amorphous SiO2, V on Si's site, mean over sites; DFT-HSE06 (remark: this method failed its lab check; a learned potential made the glass; HSE06 spreads holes too much in silica); Hubbard correlation energy U_eff of the center with charge 0 2.26 eV; Hubbard correlation energy U_eff of the center with charge -1 3.14 eV
Na5WO4N(100) slab (space group Cmc21), terminated by 2 Na over 2 O, from the bulk band edges; DFT-r2SCAN; surface EA -0.17 eV
La4N2S3 (space group Pnnm); DFT-r2SCAN; number of electrons in occupied 5d states per La atom 1.7; barycentre of the filled part of the La 5d band referenced to the valence band edge E_v -2.44 eV; number of electrons in occupied 4f states per La atom 0.2; barycentre of the filled part of the La 4f band referenced to the valence band edge E_v -1.19 eV; number of electrons in occupied 2p states per N atom 3.9; barycentre of the filled part of the N 2p band referenced to the valence band edge E_v -1.04 eV
SnGe9Si2 (space group P-4m2), neutral F interstitial, 48-atom cell, from the pure elements; WC (remark: doubtful: it includes the strain energy of another functional's geometry); energy of formation -2.06 eV